gallium vanadate (Cmcm), positive charge carriers (holes) / r2SCAN + spin-orbit coupling / thermoelectric power (TEP) at 300 K with doping of 1e+18 per cubic centimetre: 583 μV/K / thermoelectric power (TEP) at 300 K with doping of 1e+19 per cubic centimetre: 386 μV/K / thermoelectric power (TEP) at 300 K with doping of 1e+20 per cubic centimetre: 198 μV/K / thermoelectric power (TEP) at 300 K with doping of 1e+21 per cubic centimetre: 75 μV/K
amorphous W61N39 (at.%) / r2SCAN meta-GGA (remark: a learned potential made the glass) / mass density: 15.194 g/cm³ / average coordination number: 8.773 / average bond length: 2.581 angstrom / formation energy: -0.003 eV/atom
MgGa4O7 (C2/c) / r2SCAN meta-GGA / linear pressure coefficient of Eg: 37.9 meV/GPa / calculated ∂Eg/∂(ln V): -4.76 eV / calculated dE_g^dir/d ln V: -4.76 eV / bulk modulus B: 126 GPa
amorphous O66.67Hf16.67Si16.67, Hf-site La / HSE06 hybrid DFT (remark: this method missed its lab check; a learned potential made the glass; only 2 of 6 sites gave a value) / 1σ site-to-site variation in the vertical trap level above EV, charge state change -1 to 0: 0.05 eV
Na3Tl(PO4)2 (C2/m) / r2SCAN meta-GGA / E_above_hull: 0.0 meV per atom / crystal binding energy relative to isolated atoms: 4.65 eV/atom / ρ: 4.52 g/cm³ / E_form (SOC): -2.159 eV/atom
I-42d CdSnP2(100) on F-43m BeTe(100), fit 2 / HSE06 hybrid DFT (remark: not checked against measurements) / band offset VBM(CdSnP2) − VBM(BeTe): -0.59 eV / band offset CBM(CdSnP2) − CBM(BeTe): -1.76 eV
Zr3Pd2Zn (P4mm) / r2SCAN meta-GGA / Js: 0.063 T / spin polarisation P(EF): -22 %
PrAu2Si2 (I4/mmm) / r2SCAN meta-GGA / bare Drude plasma energy: 5.19 eV / lowest plasmon energy ħω_pl: 14.75 eV / absorptance averaged over the solar spectrum in the opaque limit: 45 % / fraction of daylight transmitted by a 10-nm-thick film: 25 % / bandwidth of hyperbolic dispersion: 0.00 eV / absorptive part ε2 of the interband dielectric function averaged from 800 to 2500 nm: 21
Ca5Te4S (Immm), negative charge carriers (e⁻) / HSE06 + spin-orbit coupling / peak relaxation-time-normalized power factor at 300 K: 9.1 ×10¹⁰ W/(m K² s) / peak relaxation-time-normalized power factor at 600 K: 24 ×10¹⁰ W/(m K² s) / peak relaxation-time-normalized power factor at 900 K: 45 ×10¹⁰ W/(m K² s)
La2BiO2 (I4/mmm), La-site Ce, dopant: Ce, 25% / DFT-LDA (remark: doubtful: the average over energy may be far from the value at the Fermi level itself, and can even change the other way) / electronic DOS in a window of about ±0.4 eV centered on the Fermi energy: 1.430 states/eV per atom
wurtzite aluminum nitride, N self-interstitial complexed with a N self-interstitial / r2SCAN meta-GGA / binding energy of the complex for N_i⁺ + N_i⁺ -> (N_i–N_i)²⁺ (positive = bound): 1.67 eV / binding energy of the complex for N_i⁰ + N_i⁺ -> (N_i–N_i)⁺ (positive = bound): 1.80 eV / binding energy of the complex for N_i⁰ + N_i⁰ -> (N_i–N_i)⁰ (positive = bound): 1.62 eV / binding energy of the complex for N_i⁻ + N_i⁰ -> (N_i–N_i)⁻ (positive = bound): 0.89 eV / binding energy of the complex for N_i⁻ + N_i⁻ -> (N_i–N_i)²⁻ (positive = bound): 0.20 eV
Sc2Ir5Ge (Pbam) / r2SCAN meta-GGA / modulus of the germanium nuclear quadrupole coupling e²Qq/h: 35.1 MHz / highest pure quadrupole resonance frequency of germanium: 5.76 MHz
Zr6O2N (Pnnm) / r2SCAN meta-GGA / room-temperature resistivity: 68.1 μΩ·cm
AgCuIn2S4 (I-42m) / r2SCAN meta-GGA / electron effective mass: 0.11 m0
YRhPdGe2 (P4/nmm) / r2SCAN meta-GGA / bare Drude plasma energy: 4.52 eV / lowest of the three principal unscreened plasma energies: 3.48 eV / lowest plasmon energy ħω_pl: 15.39 eV / −Re(ε)/Im(ε) at a wavelength of 633 nm: 0.34 / absorptance averaged over the solar spectrum in the opaque limit: 41 % / fraction of daylight transmitted by a 10-nm-thick film: 33 %
K3Cu2NpCl9 (C2/m) / r2SCAN+rVV10 / nearest-neighbour Cu–Cl distance: 2.37 angstrom / nearest-neighbour Np–Cl distance: 2.65 angstrom / nearest-neighbour K–Cl distance: 3.25 angstrom
half-Heusler ScNiSb (F-43m), (100) surface plane, half a plane of Ni termination above ScSb / r2SCAN meta-GGA / occupied surface-state energy relative to the VBM: 0.29 eV / scalar surface stress ½ Tr f (positive if tensile): 0.4 N/m
Tb3Rh7Si4 (C2/m), (111) surface / r2SCAN meta-GGA / work function: 3.75 eV
Mn5V4O12 (C2/c) / r2SCAN+U / bulk elastic modulus: 168 GPa
LuTiO3 perovskite, at 600 kelvin / r2SCAN+U / cubic-to-harmonic force ratio in percent at classical thermal displacements: 20 / 4ph percentage of the scattering rate of heat-carrying modes: 16 / percentage contribution of tunneling to thermal conductivity: 29
Ir2B3 (P63/mmc), (10-11) surface plane, B termination above B and IrB / r2SCAN meta-GGA / work function: 5.33 eV
ZnV2O4 (I41/amd), Pb substituting for V, 1 in 8 / optPBE-vdW (remark: doubtful: the cells may be in different spin or electronic states, so their differences needn't come from the stated change) / total magnetization of the cell: 3.64 μ_B
CaGe4O9 (C2), (20-1) surface plane, O termination above Ge, from the bulk band edges / r2SCAN meta-GGA / surface IP: 8.29 eV
La3Ta2N5Se2 (I4/mmm), (101) surface plane, half a plane of La termination above N, from the bulk band edges / HSE06 hybrid DFT / surface IP: 3.90 eV
LaPdAg2In4 (R-3m), neutral In vacancy defect (4-fold site), 32-atom cell, chemical potentials of the pure elements / TM (remark: doubtful: it includes the strain energy of another functional's geometry) / energy of formation: 1.31 eV
Hg7InS6Cl5 (P-1) / BLYP (remark: it relaxed far from the starting structure) / formation energy from the elements: -0.35 eV/atom
film of La0.9Al0.1O1.5 on 4H-SiC / r2SCAN with hybrid band edges (remark: a learned potential made the glass; this method failed a lab check: barrier for electrons) / ΔEc (La0.9Al0.1O1.5 minus 4H-SiC): 0.365 eV
pyrite cobalt disulfide / r2SCAN meta-GGA / per-atom electron population of the occupied Co(3d) states: 7.7 / DOS-weighted average of E − EF over occupied Co 3d states: -2.18 eV / per-atom electron population of the occupied S(3p) states: 4.3 / DOS-weighted average of E − EF over occupied S 3p states: -5.31 eV
Al5PAs2Sb2 (Imm2) / DFT-LDA / formation energy from the elements: -0.36 eV/atom
BaLaNi2 (Amm2) / r2SCAN meta-GGA / resistivity–mean free path product along the worst axis: 28.7 ×10⁻¹⁶ Ω m²
SrLaMg4Pt2 (Amm2) / r2SCAN meta-GGA / D(EF) with spin-orbit interaction: 0.57 per eV per atom
PbMnF6 (Fm-3m) / r2SCAN+U shifted to the HSE06 gap / refractive index in the long-wavelength limit: 1.69 / electronic part of the relative permittivity (εel): 2.86 / 589 nm refractive index: 1.76 / Abbe number (νd): 13 / direct absorption onset at α = 1 μm⁻¹: 3.88 eV / calculated offset of the absorption onset above the band gap: 0.00 eV